{"compound": "Zr-V-Pt compound ZrVPt6", "space_group": "P4/mmm, No. 123", "system": "neutral Pt_Zr center, 32-atom supercell, elemental reference states", "method": "PET-OMat-S (machine-learned potential)", "formation energy [eV]": 3.51}
{"compound": "TlAuI2 (thallium gold iodide)", "space_group": "C2/m, No. 12", "system": "uniaxial strain ∥ [001]: -0.5%", "method": "r2SCAN meta-GGA", "lowest Γ-point phonon frequency excluding acoustic modes (imaginary reported as negative) [cm^-1]": 26.61, "relative permittivity ε_r (electronic contribution, averaged over directions)": 5.099, "mean long-wavelength refractive index": 2.258}
{"compound": "Mn3As (manganese arsenide)", "space_group": "Cmcm, No. 63", "method": "r2SCAN meta-GGA", "per-axis rms displacement of Mn atoms from equilibrium at 0 K [angstrom]": 0.047, "per-axis rms displacement of As atoms from equilibrium at 0 K [angstrom]": 0.040}
{"compound": "PdO2F2", "space_group": "P-1, No. 2", "method": "SevenNet-0+D3(BJ) (machine-learned potential)", "bulk modulus B_0 [GPa]": 39}
{"compound": "PrNiPbH2", "space_group": "P63/mmc", "method": "r2SCAN meta-GGA", "ΔE_f [eV per atom]": -0.49}
{"compound": "Sm2SiO4Se", "space_group": "Pbcm", "method": "r2SCAN meta-GGA", "slope of ω(P) for the highest-energy phonon [cm-1/GPa]": 5.5, "Grüneisen parameter of the highest-frequency mode": 0.65, "lowest mode Grüneisen constant from 50 cm-1 upwards": -0.9, "bulk modulus [GPa]": 115}
{"compound": "Ba7Pt(BO3)6", "space_group": "R-3", "method": "r2SCAN meta-GGA", "per-axis rms displacement of Ba atoms from equilibrium at 0 K [angstrom]": 0.039, "per-axis rms displacement of Pt atoms from equilibrium at 0 K [angstrom]": 0.027, "per-axis rms displacement of B atoms from equilibrium at 0 K [angstrom]": 0.054, "per-axis rms displacement of O atoms from equilibrium at 0 K [angstrom]": 0.061}
{"compound": "Cs5SbSe4Br2", "space_group": "Amm2", "method": "r2SCAN+rVV10", "average volume of cesium atoms by Bader partitioning [Å^3]": 40.0, "average volume of antimony atoms by Bader partitioning [Å^3]": 22.5, "average volume of selenium atoms by Bader partitioning [Å^3]": 44.4, "average volume of bromine atoms by Bader partitioning [Å^3]": 45.6}
{"compound": "CsHoW2O8", "space_group": "P-3m1", "method": "r2SCAN shifted to the HSE06 gap", "remark": "4f levels left out", "photon energy hν at the 1 per micron onset of direct absorption [eV]": 6.31, "theoretical onset–gap separation (E_onset − E_gap) [eV]": 0.10, "photon energy hν at the 10 per micron onset of direct absorption [eV]": 6.53, "absorption coefficient at 589 nm from direct transitions [per μm]": 0.00, "ideal solar cell efficiency η (thickness L = 0.5 μm, direct absorption) [%]": 0.0}
{"compound": "scandium trialuminide (110) (Pm-3m)/molybdenum trioxide (100) (Pnma) stack", "method": "r2SCAN+rVV10", "remark": "this method failed a lab check: work of separation", "work of separation [J/m2]": 3.18}
{"compound": "Sc4AsTe4", "space_group": "C2/m, No. 12", "method": "DFT (PBEsol)", "V/N [Å3/atom]": 25.2}
{"compound": "PtSe2 (platinum selenide)", "space_group": "R-3m, No. 166", "method": "r2SCAN with spin–orbit coupling", "remark": "The undoped crystal's own electrons and holes change the coefficient by 10 μV/K or more up to 10¹⁹ per cm³ at 600 K and up to 10²⁰ at 900 K, and the second set's often at heavier doping and lower temperature too. Those values, of which some even have their sign reversed, hang on the gap, and on giving electrons and holes the same relaxation time. r2SCAN usually makes a gap too narrow. HSE06 gives these bands a gap of 0.76 eV", "a-axis electrical conductivity per relaxation time σ/τ of the undoped material at room temperature [×10¹⁸ per Ω m s]": 0.00077, "a-axis electrical conductivity per relaxation time σ/τ of the undoped material at 600 K [×10¹⁸ per Ω m s]": 0.20, "a-axis electrical conductivity per relaxation time σ/τ of the undoped material at 900 K [×10¹⁸ per Ω m s]": 1.7, "σ_c/τ (undoped, 300 K) [×10¹⁸ per Ω m s]": 0.00097, "σ_c/τ (undoped, 600 K) [×10¹⁸ per Ω m s]": 0.21, "σ_c/τ (undoped, 900 K) [×10¹⁸ per Ω m s]": 1.6}
{"compound": "Ba2MgB6O12", "space_group": "R-3, No. 148", "system": "V_B center", "method": "r2SCAN with HSE06 band edges", "unpaired electron count at charge +1": 0.00, "unpaired electron count at charge 0": 1, "unpaired electron count at charge -1": 0.00, "unpaired electron count at charge -2": 1, "unpaired electron count at charge -3": 0.00}
{"compound": "Rh2Se3 (rhodium selenide)", "space_group": "Pbcn, No. 60", "method": "r2SCAN meta-GGA", "11 component of the elastic stiffness tensor in Voigt notation [GPa]": 240, "12 component of the elastic stiffness tensor in Voigt notation [GPa]": 74.6, "13 component of the elastic stiffness tensor in Voigt notation [GPa]": 71.4, "22 component of the elastic stiffness tensor in Voigt notation [GPa]": 224, "23 component of the elastic stiffness tensor in Voigt notation [GPa]": 115, "33 component of the elastic stiffness tensor in Voigt notation [GPa]": 220}
{"compound": "La2Co4InGe3 (lanthanum cobalt indium germanide)", "space_group": "P-4m2, No. 115", "method": "r2SCAN meta-GGA", "In 5s electron count per atom (filled states)": 1.2, "centroid of the occupied In 5s PDOS (E_F = 0) [eV]": -5.99, "In 5p electron count per atom (filled states)": 2.2, "centroid of the occupied In 5p PDOS (E_F = 0) [eV]": -3.46, "Ge 4s electron count per atom (filled states)": 1.4, "centroid of the occupied Ge 4s PDOS (E_F = 0) [eV]": -8.91}
{"compound": "CaPb2RuO6 (calcium lead ruthenium oxide)", "space_group": "R-3, No. 148", "method": "HSE06 hybrid DFT", "theoretical bandgap [eV]": 0.00}
{"compound": "Cd2ZnSe3 (cadmium zinc selenide)", "space_group": "Imm2, No. 44", "method": "r2SCAN and r2SCAN+rVV10", "remark": "signs depend on the cell's orientation", "electronic contribution to the Pockels coefficient r42 [pm/V]": 2.92, "electronic contribution to the Pockels coefficient r23 [pm/V]": 2.92, "electronic contribution to the Pockels coefficient r51 [pm/V]": -2.59, "electronic contribution to the Pockels coefficient r13 [pm/V]": -2.61, "electronic contribution to the Pockels coefficient r33 [pm/V]": 0.12}
{"compound": "La-Zn-In compound La2Zn6In", "space_group": "P-3m1, No. 164", "method": "r2SCAN meta-GGA", "average QTAIM charge of La [e]": 1.32, "average QTAIM charge of Zn [e]": -0.37, "average QTAIM charge of In [e]": -0.44}
{"compound": "HgSiPH", "space_group": "P3m1, No. 156", "method": "r2SCAN+rVV10", "principal EFG component V_zz at the Si site [×10²¹ V/m²]": -3.02, "electric field gradient asymmetry η at the silicon nucleus": 0.00, "principal EFG component V_zz at the P site [×10²¹ V/m²]": -5.30, "electric field gradient asymmetry η at the phosphorus nucleus": 0.00, "principal EFG component V_zz at the H site [×10²¹ V/m²]": 1.27, "electric field gradient asymmetry η at the hydrogen nucleus": 0.00}
{"compound": "InGeSb", "space_group": "P3m1, No. 156", "method": "r2SCAN+rVV10", "magnetic moment per atom [μ_B/atom]": 0.00}
{"compound": "Zr-W-Mn compound ZrWMn4", "space_group": "F-43m, No. 216", "method": "HSE06 hybrid DFT", "density of states within about 0.2 eV of the Fermi energy [states/eV per atom]": 0.663}
{"compound": "Ba2AlTe4 (barium aluminum telluride)", "space_group": "P2_1/m, No. 11", "method": "GAM", "density of states within about 0.4 eV of the Fermi energy [states/eV per atom]": 0.114}
{"compound": "Mn-Al compound MnAl", "system": "(100) slab, slab thickness of about 8 Å, indexed in the ordered cell, Al atoms nearest the surface replaced with Sn", "method": "HSE06 hybrid DFT", "remark": "doubtful", "vacuum work function [eV]": 4.34}
{"compound": "La2IrCuAs2O2", "space_group": "P-4m2, No. 115", "method": "r2SCAN meta-GGA", "remark": "has imaginary modes", "maximum imaginary frequency in the phonon spectrum (given as negative) [cm^-1]": -26, "ω_max [cm^-1]": 499}